| Compound | Symmetry | Case | Theory | Remark | Result |
|---|---|---|---|---|---|
| Rh4Zn2InSn | P4/mmm | - | r2SCAN meta-GGA | - | calculated band gap in the presence of spin-orbit coupling 0.00 eV |
| CrPd2Pt9 | P4/mmm | - | r2SCAN meta-GGA | - | elastic constant C11 319 GPa; elastic constant C12 211 GPa; elastic constant C13 206 GPa; elastic constant C33 322 GPa; elastic constant C44 82.0 GPa; elastic constant C66 93.7 GPa |
| La3As2Te | P-3m1 | - | the Boltzmann equation for a metal (on r2SCAN's electron-phonon coupling, with PBEsol's spin-orbit correction) | - | electron mean free path λ at room temperature (r2SCAN, with any SOC correction) 13.4 nm; intrinsic (phonon-limited) resistivity ρe-ph at room temperature (r²SCAN plus SOC correction, if any) 25.61 uOhm cm; ρ(300 K) for 8 nm × 8 nm wire (r2SCAN, SOC-corrected where applicable) 50.8 uOhm cm; r2SCAN Drude scattering time τ of electrons at room temperature, including any SOC correction 21.3 fs; ratio of worst-direction to best-direction resistivity in r2SCAN, after any SOC correction 2.54; lowest principal value of ρe-ph at room temperature from r2SCAN with any correction for spin-orbit interaction 20.44 uOhm cm |
| Ti3Pt on GaSb(110) | - | - | r2SCAN with HSE06 band edges | this method failed its lab check | electron barrier height 0.25 eV; hole barrier height 0.28 eV |
| SrCa3Si2 | Pmc2_1 | at 600 K | r2SCAN meta-GGA | - | 50% quantile of the κL-weighted phonon frequency distribution 49 cm^-1; 90% quantile of the κL-weighted phonon frequency distribution 179 cm^-1 |
| Ti3VW2Rh3Ga3 | Imm2 | - | r2SCAN meta-GGA | not the ground state | density of states N(E) averaged over approximately EF ± 0.4 eV 0.610 states/eV per atom; electron spin polarization in an energy window around EF -56.20 %; ω_max(Γ) of the simulation cell 273.5 cm^-1; maximum local spin moment 2.605 Bohr magnetons; mixing enthalpy with respect to F-43m TiVRhGa and F-43m TiWRhGa -12.36 meV atom⁻¹ |
| Hf5ReOs4 | R-3m | - | DFT (PBEsol) | - | E_f -0.59 eV per atom |
| Na4Sc3PuS8 | R-3m | - | r2SCAN meta-GGA | - | ab-plane effective electron mass 3.6 m_e; electron effective mass along c 19 m_e |
| InAsO4 | I41/a | - | r2SCAN meta-GGA | - | lowest ω_opt(Γ) (< 0 if imaginary) 125.4 cm^-1 |
| Fr2NiH4 | I4/mmm | on the lattice of Fr2PtH4 | HSE06 hybrid DFT | - | calculated min. direct gap 2.550 eV; G_Hill 4.56 GPa; VRH Young's modulus 11.78 GPa; elastic stiffness coefficient c11 13.80 GPa; elastic stiffness coefficient c12 7.20 GPa; elastic stiffness coefficient c13 5.20 GPa |
| non-crystalline HfO2 | - | Na substituting for Hf (NaHf), mean over sites | HSE06 hybrid DFT | this method failed its lab check; a learned potential made the glass | (−1/−2) charge transition level above the VBM 2.10 eV; (−1/−2) charge transition level below the CBM 3.52 eV; (−2/−3) charge transition level above the VBM 1.36 eV; (−2/−3) charge transition level below the CBM 4.26 eV; (−1/−3) charge transition level above the VBM 1.73 eV; (−1/−3) charge transition level below the CBM 3.89 eV |
| Cu4CdZnSn2S8 | P-42m | - | r2SCAN+SOC | The undoped crystal's own electrons and holes change the coefficient by 10 μV/K or more up to 10¹⁹ per cm³ at 600 K and up to 10²⁰ at 900 K, and the second set's often at heavier doping and lower temperature too. Those values, of which some even have their sign reversed, hang on the gap, and on giving electrons and holes the same relaxation time. r2SCAN usually makes a gap too narrow. HSE06 gives these bands a gap of 1.13 eV | 300 K thermoelectric power (TEP) without doping -375 μV/K; 600 K thermoelectric power (TEP) without doping -174 μV/K; 900 K thermoelectric power (TEP) without doping -119 μV/K |
| TaWNi14 | P4/mmm | - | r2SCAN meta-GGA | - | magnetic moment per atom 0.24 μB per atom |
| C20H28CuNa2O26 | C2/m | - | r2SCAN+rVV10 | - | calculated smallest valence-to-conduction band separation at the same k-point 1.33 eV |
| Ra2YbTaO6 | Fm-3m | - | r2SCAN meta-GGA | - | magnetic moment per atom 0.10 μB per atom |
| AlIn2GaS2Se4 | P1 | - | PET-OMat-S (machine-learned potential) | - | bulk modulus 21 GPa |
| Zn2Ga | I4/mmm | - | r2SCAN meta-GGA | elastically unstable | crystallographic density Dx 6.95 g cm⁻³ |
| TiOI | Pmmn | - | r2SCAN+U+rVV10 | - | energy above hull (E_hull) 16 meV atom⁻¹; crystallographic density Dx 4.88 g cm⁻³; spin-orbit-corrected formation energy per atom -2.147 eV per atom |
| K3Cu3Sb2 | R-3m | - | B3LYP | - | calculated min. direct gap 2.397 eV |
| Zn3BeSe4 | I-42m | - | r2SCAN meta-GGA | - | modulus of rigidity (G) 35.2 GPa; E 90.1 GPa; Poisson's ratio ν 0.28; crystallographic density Dx 5.10 g cm⁻³; modulus of hydrostatic compression 68.7 GPa; universal anisotropy index (5G_V/GR + KV/KR − 6) 0.65 |
| VNICl3 | P-1 | two-dimensional (2D) nanosheet, 2 layers | rVV10 | - | energy of cleavage 0.26 J/m² |
| PdU2S4 | Fdd2 | - | r2SCAN shifted to the HSE06 gap | - | n(0) 3.58; electronic dielectric constant 12.8; refractive index n (λ = 589 nm) 3.39; double refraction at long wavelengths 0.651; refractive-index anisotropy at 589 nm 0.483; energy at which direct absorption first reaches 1 per micrometre 1.11 eV |
| Mg2PN3 | Cmc2_1 | at 600 K | r2SCAN meta-GGA | - | lattice contribution to the thermal conductivity 12 W/m·K; monoisotopic lattice thermal conductivity 12 W/m·K; lattice thermal conductivity at a grain size of 100 nm 8.4 W/m·K; lattice thermal diffusivity 3.7 mm²/s; isochoric volumetric heat capacity 3.33 MJ/(m³ K); specific-heat-weighted anharmonic phonon linewidth in percent of frequency 2.1 |
| CsK3Au4 | R-3m | - | r2SCAN meta-GGA | - | electron DOS mass mde 0.70 m_e; electron effective density of states (Nc) at room temperature 1.5e+19 cm^-3; energy separation between the two lowest conduction bands 1.87 eV; hole mass 0.18 m_e; density-of-states mass md* for holes 0.17 m_e; effective density of states in the valence band at room temperature 1.8e+18 cm^-3 |